Task: estimate the PET-OMat-S (machine-learned potential) result for tetragonal Ga5ScLu4 [P4/mmm] (remark: without LO-TO splitting).
Answer: highest-frequency Γ mode without LO–TO splitting 203 1/cm

Q: What does r2SCAN+rVV10 give for monoclinic La4Sb2AsTe [P2/m]?
A: The mean Bader charge on lanthanum atoms is 1.60 e, the mean Bader charge on antimony atoms is -1.64 e, the mean Bader charge on arsenic atoms is -1.75 e and the mean Bader charge on tellurium atoms is -1.36 e.

Q: What does rVV10 give for a two-dimensional crystal of SnPbSe2 (double layer, 180° relative rotation, Pb over a deeper Se site)?
A: The N(E) within ~0.2 eV of EF is 0.360 states/eV per atom and the interlayer binding energy Eb of the two sheets is 0.675 J/m².

Q: What does PBEsol give for tetragonal ZnFe2Si [P4/mmm]?
A: The atomic volume is 11.0 Å³ per atom.

Task: estimate the r2SCAN + SOC result for monoclinic Ga4Na3RbSe6 [C2/m].
Answer: magnitude of the valence-band spin splitting 0.00 meV, valence-band spin-splitting strength αv 0.00 eV Å, conduction-band spin splitting 0.00 meV and coefficient α of the linear-in-k spin splitting in the conduction band 0.00 eV Å

Q: What does r2SCAN shifted to the HSE06 gap give for monoclinic Y2O3 [P21/m]?
A: The refractive index at 589 nm in a direction 22° from the a axis is 1.96, the RI at 589 nm (39° from the c axis) is 2.00 and the refractive index nb at 589 nm is 2.01.
As measured, Y2O3 (Ia-3) has a refractive index of 1.92 (at 589 nm).

Q: What does r2SCAN+rVV10 give for triclinic SrP15 (001) [P-1] (P-terminated, with 2 P beneath)?
A: The workfunction is 4.14 eV.

Task: estimate the r2SCAN result for tetragonal Y2Ba3O5Cl2 [I4/mmm].
Answer: avg. Bader vol. (Ba) 25.3 Å³, avg. Bader vol. (Y) 12.4 Å³, avg. Bader vol. (O) 16.1 Å³ and avg. Bader vol. (Cl) 31.2 Å³

Task: estimate the HSE06 + SOC result for n-type conduction in triclinic Sn2Se3S [P-1].
Answer: thermoelectric power at 600 K and a carrier density of 1e+18 cm⁻³ -554 μV/K, thermoelectric power at 600 K and a carrier density of 1e+19 cm⁻³ -357 μV/K, thermoelectric power at 600 K and a carrier density of 1e+20 cm⁻³ -172 μV/K and thermoelectric power at 600 K and a carrier density of 1e+21 cm⁻³ -45 μV/K

Q: What does HSE06 give for a defect pair of a F interstitial and a Li atom occupying a Ga lattice site in GaN (remark: Li_Ga–F_i(0) can rearrange into a lower defect; Li_Ga–F_i can rearrange into a lower defect)?
A: The charge-state transition level (0/-) referenced to the VBM is 1.02 eV and the charge-state transition level (0/-) under the CBM is 2.18 eV.

Task: estimate the r2SCAN shifted to the HSE06 gap result for orthorhombic CuSm2NaS4 [Cmcm].
Answer: long-wavelength refractive index 2.42, optical dielectric constant 5.86, 589 nm refractive index 2.63, optical anisotropy Δn in the long-wavelength limit 0.126, birefringence at 589 nm 0.140 and direct optical absorption onset E_onset at 1 μm⁻¹ 2.21 eV

Q: What does r2SCAN give for a pair of Al_Ti and Ti_Al antisite defects in cubic Ti7AlN8 [Fm-3m] (charge: 0)?
A: The energy cost of swapping two nearby atoms is -0.45 eV.

Q: What does r2SCAN+rVV10 give for BeCdSn2As4 [I-42m] (at 600 K)?
A: The lattice heat conductivity is 6.1 W/mK, the kL (no isotope scattering) is 6.1 W/mK, the κL at 100 nm grain size is 3.1 W/mK, the thermal diffusivity α (lattice only) is 3.7 mm²/s, the isochoric heat capacity per unit volume is 1.64 MJ/(m³ K) and the specific-heat-weighted anharmonic phonon linewidth in percent of frequency is 1.6.

Q: What does r2SCAN give for monoclinic Ni2Ba2Sb2N [C2/m]?
A: The absolute value of the nuclear quadrupole coupling constant of nickel is 6.75 MHz, the Ni NQR frequency ν_NQR (highest line) is 3.43 MHz, the principal component of the electric field gradient at the antimony site is -11.3 ×10²¹ V/m², the antimony electric field gradient (EFG) asymmetry parameter is 0.79, the absolute value of the nuclear quadrupole coupling constant of antimony is 149 MHz and the Sb NQR frequency ν_NQR (highest line) is 40.8 MHz.

Task: estimate the r2SCAN result for Ge3Si [P-4m2] (temperature: 300).
Answer: κL along the highest-κ direction at 300 K (r2SCAN, BTE) 57.76 W/mK, κL (avg., isotopically pure, 300 K, r2SCAN-BTE) 64.01 W/mK, r2SCAN BTE 4ph share of heat-carrying phonon scattering at T = 300 K 6.9 %, phonon mean-free-path at a normalised accumulated thermal conductivity of 0.5 at 300 K (Peierls–Boltzmann equation, r²SCAN) 428.4 nm, lattice thermal conductivity κa at 300 K from r2SCAN BTE calculations 57.76 W/mK and lattice thermal conductivity along the b axis at 300 K (BTE, r2SCAN) 57.76 W/mK

Task: estimate the r2SCAN result for tetragonal Y5GeP4 [I4/m].
Answer: reflectance at 450 nm 30 %, reflectance at 550 nm 31 %, reflectance at 633 nm 33 % and reflectance at 650 nm 34 %

Task: estimate the r2SCAN+rVV10 result for TaMo3Se8 [Pm].
Answer: atomic volume 20.9 Å³ per atom

Task: estimate the r2SCAN result for monoclinic GaBiCa2O6 [P21/c].
Answer: lattice vibrational free energy at 50 K 59 meV per atom, lattice vibrational free energy at 100 K 58 meV per atom, lattice vibrational free energy at 200 K 48 meV per atom, lattice vibrational free energy at 298 K 31 meV per atom, lattice vibrational free energy at 600 K -61 meV per atom and lattice vibrational free energy at 1000 K -238 meV per atom

Task: estimate the r2SCAN result for hexagonal FeN (0001) [P63mc] (remark: may be polar).
Answer: surface energy per unit area 1.70 J/m²

Task: estimate the r2SCAN result for Sm3Re2O9 [P-1].
Answer: shear modulus G 65.8 GPa, Young's modulus 172 GPa, Poisson's ratio 0.31, crystallographic density Dx 8.86 g/cm³, bulk modulus (K) 149 GPa and universal anisotropic index 0.29

Q: What does AM05 give for orthorhombic Au2GeSSe2 [Imm2] (remark: doubtful: it includes the strain energy of another functional's geometry)?
A: The E_f is -0.01 eV atom⁻¹.

Q: What does HSE06 give for monoclinic Ba6TeSe2S3 [C2/m]?
A: The optical dielectric constant is 4.62, the optical refractive index is 2.15, the birefringence is 0.008, the R (below Eg) is 0.133 and the electronic part of the polarisability (αel) is 55.5 Å³ per formula unit.

Task: estimate the HSE06 result for monoclinic UPb2TeO8 (100) [P21/c] (terminated by a half-occupied layer of Pb, with 2 O beneath, from the bulk band edges).
Answer: surface EA 2.33 eV

Q: What does r2SCAN give for Y2BiCl [P63/mmc]?
A: The shear modulus G is 24 GPa and the Young's modulus is 63 GPa.